[HSE06, on the structure from r2SCAN, of the electrons alone, at long wavelengths] cubic HfZnF6 in Fm-3m: n (HSE06) = 1.413, birefringence at the HSE06 level = 0.000
[HSE06, on the structure from r2SCAN+rVV10, of the electrons alone, at long wavelengths] ZrNBr in I-4m2: n (HSE06) = 2.220, birefringence at the HSE06 level = 0.359
[HSE06, on the structure from r2SCAN+rVV10, of the electrons alone, at long wavelengths] defect chalcopyrite HgGa2S4 in I-4: n (HSE06) = 2.407, birefringence at the HSE06 level = 0.053; vs lab value: refractive index = 2.329 (single crystal, at 11000 nm, along c), size of the birefringence = 0.06 (defect chalcopyrite, approximate)